Q: What does PET-MAD-S 1.6 (machine-learned potential) give for ZnCd5Se3Te3 (Pm)?
A: The cell volume is 370.2 Å³ and the number of atoms in the cell is 12.